At the PBEsol level, lithium zinc phosphide [F-43m] shows a unit-cell volume (Z = 4) of 183.9 Å³ and a volume per atom of 15.32 Å³. At the r2SCAN+rVV10 level, Cs4B2S5 [Cm] shows a unit-cell volume (22 atoms) of 738.3 Å³. At the PBE level, GeSi2C3 [P3m1] shows a unit-cell volume (6 atoms) of 66.84 Å³. According to MACE-MPA-0 (machine-learned potential), Ge2Si [I4/mmm] (remark: doubtful) has a unit-cell volume (Z = 2) of 117.3 Å³ and a volume per atom of 19.54 Å³. According to r2SCAN+rVV10, TiIrCu4 [F-43m] has a unit-cell volume (24 atoms) of 297.2 Å³. According to PBEsol, titanium tantalum nitride (TiTaN2) [P-6m2] has a unit-cell volume of 39.58 Å³, a number of atoms in the cell of 4 and a volume per atom of 9.896 Å³. At the r2SCAN+D3(BJ)-ATM level, RbCdInBr6 [P312] shows a unit-cell volume (Z = 1) of 322.9 Å³. At the r2SCAN level, barium zirconium oxide (Ba2Zr3O8) [C2/m] shows a unit-cell volume of 433.2 Å³ and a number of atoms in the cell of 26. According to r2SCAN+rVV10, carbon [Immm] has a unit-cell volume (120 atoms) of 1230 Å³. At the MACE-MPA-0 (machine-learned potential) level, AlIn2GaO6 [R3] shows a unit-cell volume (hexagonal axes) of 329.8 Å³ and a number of formula units Z of 3. At the PBEsol+D3 level, NaCaP [F-43m] shows a unit-cell volume of 299.1 Å³ and a number of formula units Z of 4. At the PBEsol level, lithium bismuth niobium oxide (LiBi4Nb3O14) [C2/c] shows a unit-cell volume of 1182 Å³, a number of formula units Z of 4 and a volume per atom of 13.43 Å³. According to r2SCAN, hafnium zirconium nitride (HfZr2N2) [R-3m] has a unit-cell volume (hexagonal axes, Z = 3) of 215.2 Å³ and a volume per atom of 14.35 Å³. According to SevenNet-0+D3(BJ) (machine-learned potential), indium gallium aluminum nitride (InGaAl2N4) [P-42m] has a unit-cell volume of 95.67 Å³ and a number of formula units Z of 1. At the r2SCAN level, cadmium cyanamide [R-3m] shows a unit-cell volume (hexagonal axes) of 159.7 Å³, a number of formula units Z of 3 and a volume per atom of 13.31 Å³. At the PBEsol level, inverse Heusler Mn2CoAl (remark: doubtful) shows a unit-cell volume (16 atoms) of 179.9 Å³ and a volume per atom of 11.25 Å³. According to HISS, nickel copper telluride (NiCuTe) [P4/nmm] has a unit-cell volume (Z = 2) of 94.93 Å³. According to HSE12s, intermetallic Pd2CuAuZn [Cmcm] has a unit-cell volume (20 atoms) of 294.7 Å³. According to PET-OMat-S (machine-learned potential), zinc cadmium telluride (Zn3CdTe4) [P-43m] has a unit-cell volume of 249.4 Å³ and a number of formula units Z of 1. At the r2SCAN level, TcC4N3 [R-3c] shows a unit-cell volume (hexagonal axes) of 494.4 Å³, a number of formula units Z of 6 and a volume per atom of 10.30 Å³. At the r2SCAN+rVV10 level, MgB4O6F2 [P4_12_12] shows a unit-cell volume (Z = 4) of 447.7 Å³ and a volume per atom of 8.610 Å³. According to r2SCAN, tantalum vanadium carbide (TaV2C) [P4/nmm] has a unit-cell volume of 100.7 Å³ and a number of formula units Z of 2. According to SevenNet-0+D3(BJ) (machine-learned potential), ilmenite-type lithium tantalate [R-3] has a unit-cell volume (hexagonal axes, 30 atoms) of 333.4 Å³. According to HSE06+D3(BJ), C2H7ClN4O5 [P2_1/c] has a unit-cell volume (Z = 4) of 721.4 Å³. According to r2SCAN, lanthanum dititanate [Cmc2_1] has a unit-cell volume (44 atoms) of 558.4 Å³ and a volume per atom of 12.69 Å³. According to EAM (force field), intermetallic NiAu [R-3m] has a unit-cell volume (hexagonal axes, 6 atoms) of 85.64 Å³ and a volume per atom of 14.27 Å³. At the PBEsol level, potassium thallium selenide (KTlSe3) [Cmc2_1] shows a unit-cell volume of 562.9 Å³, a number of formula units Z of 4 and a volume per atom of 28.15 Å³. At the PBEsol level, NbZrCN [P4/mmm] shows a unit-cell volume of 45.72 Å³ and a number of atoms in the cell of 4. At the SevenNet-0 (machine-learned potential) level, Sc2Si3 [Fdd2] shows a unit-cell volume of 670.7 Å³, a number of atoms in the cell of 40 and a volume per atom of 16.77 Å³. According to PBEsol, Sc4SiGeO10 [I-4m2] has a unit-cell volume of 407.0 Å³ and a number of formula units Z of 2. According to r2SCAN+rVV10, intermetallic LaMgSnBi [Pmmm] has a unit-cell volume of 111.6 Å³, a number of atoms in the cell of 4 and a volume per atom of 27.91 Å³. At the PET-OMat-S (machine-learned potential) level, intermetallic Cu5Al4 [I4/mmm] shows a unit-cell volume of 238.3 Å³ and a number of atoms in the cell of 18.